| Compound | Space group | Method | Result |
|---|---|---|---|
| Al1 As2 Ga2 N1 | Cm | DFT-PBEsol | conventional cell volume 217.7 Å³; number of atoms in the cell 12; volume per atom 18.14 Å³ |
| La6Pt4NiAuIn6 | P-62m | r²SCAN+rVV10 | volume of the unit cell 423.9 Å³; number of atoms in the cell 18 |
| Ca2 Cu1 O6 Ru1 | R3 | SevenNet-l3i5 (machine-learned potential) | volume of the unit cell (hexagonal axes) 362.4 Å³; number of atoms in the cell 30; volume per atom 12.08 Å³ |
| O7 Pd1 Ta2 | Cmmm | r²SCAN+rVV10 | unit cell volume (20 atoms) 265.2 Å³; volume per atom 13.26 Å³ |
| Ce2Pd2In | P4/mbm | MACE-MPA-0 (machine-learned potential) | cell volume (10 atoms) 235.1 Å³ |
| Ga1 Ir2 Pd1 | P4/mmm | DFT-PBEsol | cell volume V 56.44 Å³; number of atoms in the cell 4 |
| Pb4 S1 Se4 Sr1 | Immm | DFT-PBEsol | volume of the conventional unit cell 562.0 Å³; number of formula units Z 2 |
| Co2 Fe5 Ni1 | P4/mmm | DFT-r2SCAN | unit cell volume 91.76 Å³; number of formula units Z 1 |